Calculated properties

[r2SCAN] D019 Co3Ti: ratio of absorption cross-section to particle volume for a small sphere suspended in water at wavelengths of 400 to 700 nm = 8.1 μm²/μm³, ratio of absorption cross-section to particle volume for a small sphere suspended in water at wavelengths of 700 to 1350 nm = 3.8 μm²/μm³
[r2SCAN] intermetallic La2YAg2Al7 (R-3m): ratio of absorption cross-section to particle volume for a small sphere suspended in water at wavelengths of 400 to 700 nm = 11 μm²/μm³, ratio of absorption cross-section to particle volume for a small sphere suspended in water at wavelengths of 700 to 1350 nm = 3.8 μm²/μm³
[r2SCAN] intermetallic Sr3Ni2Ga3 (C2/m): ratio of absorption cross-section to particle volume for a small sphere suspended in water at wavelengths of 400 to 700 nm = 30 μm²/μm³, ratio of absorption cross-section to particle volume for a small sphere suspended in water at wavelengths of 700 to 1350 nm = 6.4 μm²/μm³
[r2SCAN] intermetallic Mn6RuRh (P4/mmm): ratio of absorption cross-section to particle volume for a small sphere suspended in water at wavelengths of 400 to 700 nm = 12 μm²/μm³, ratio of absorption cross-section to particle volume for a small sphere suspended in water at wavelengths of 700 to 1350 nm = 3.9 μm²/μm³
[r2SCAN] intermetallic Pd2Al (Pnma): ratio of absorption cross-section to particle volume for a small sphere suspended in water at wavelengths of 400 to 700 nm = 21 μm²/μm³, ratio of absorption cross-section to particle volume for a small sphere suspended in water at wavelengths of 700 to 1350 nm = 4.6 μm²/μm³
[r2SCAN] intermetallic Ca2InSn (P4/mmm): ratio of absorption cross-section to particle volume for a small sphere suspended in water at wavelengths of 400 to 700 nm = 24 μm²/μm³, ratio of absorption cross-section to particle volume for a small sphere suspended in water at wavelengths of 700 to 1350 nm = 5.1 μm²/μm³
[r2SCAN] intermetallic Ti2WZn (P4/mmm): ratio of absorption cross-section to particle volume for a small sphere suspended in water at wavelengths of 400 to 700 nm = 12 μm²/μm³, ratio of absorption cross-section to particle volume for a small sphere suspended in water at wavelengths of 700 to 1350 nm = 5.5 μm²/μm³
[r²SCAN+rVV10] CsPdTe (cesium palladium telluride) (C2/m): ratio of absorption cross-section to particle volume for a small sphere suspended in water at wavelengths of 400 to 700 nm = 9.4 μm²/μm³, ratio of absorption cross-section to particle volume for a small sphere suspended in water at wavelengths of 700 to 1350 nm = 11 μm²/μm³
[r2SCAN] Ba4Au3Al (Pmm2): ratio of absorption cross-section to particle volume for a small sphere suspended in water at wavelengths of 400 to 700 nm = 35 μm²/μm³, ratio of absorption cross-section to particle volume for a small sphere suspended in water at wavelengths of 700 to 1350 nm = 8.9 μm²/μm³
[r²SCAN+rVV10] intermetallic Ba2InBi2 (Cmc21): ratio of absorption cross-section to particle volume for a small sphere suspended in water at wavelengths of 400 to 700 nm = 11 μm²/μm³, ratio of absorption cross-section to particle volume for a small sphere suspended in water at wavelengths of 700 to 1350 nm = 4.3 μm²/μm³
[r2SCAN] Y4As2PS (P2/m): ratio of absorption cross-section to particle volume for a small sphere suspended in water at wavelengths of 400 to 700 nm = 10 μm²/μm³, ratio of absorption cross-section to particle volume for a small sphere suspended in water at wavelengths of 700 to 1350 nm = 14 μm²/μm³
[r2SCAN] intermetallic ZrVZn4 (F-43m): ratio of absorption cross-section to particle volume for a small sphere suspended in water at wavelengths of 400 to 700 nm = 12 μm²/μm³, ratio of absorption cross-section to particle volume for a small sphere suspended in water at wavelengths of 700 to 1350 nm = 3.3 μm²/μm³